Simulation summary

Co1 Fe2 Ga1 N1 (P4/mmm, no. 123) by r2SCAN → magnetic moment per formula unit 5.41 μB
Ir2 O7 Ru1 (P42/mnm, no. 136) by r2SCAN+rVV10 (remark: the magnetic order is undecided) → M_tot per f.u. 0.69 Bohr magnetons
Be8 Cd7 Pb1 Te16 (P-4, no. 81) by r2SCAN+rVV10 → net magnetic moment 0.00 μB/formula unit
Ag1 Au1 Ni6 (P4/mmm, no. 123) by SOGGA (remark: another spin order may be lower) → net moment per formula unit 2.95 μB